compound & space group & system & functional & γ [mJ/(mol K²)] \\
\hline
CaNiSnGe2 & Fmm2 & - & PBEsol+DMFT & 4.780 \\
ZrTaNi4 & F-43m & - & PBEsol+DMFT & 18.570 \\
Ti6O & P-31c & +1% biaxial strain in the (0001) plane & PBEsol+DMFT & 13.027 \\
Fe2IrAl3 & P4/mmm & - & PBEsol+DMFT & 28.494 \\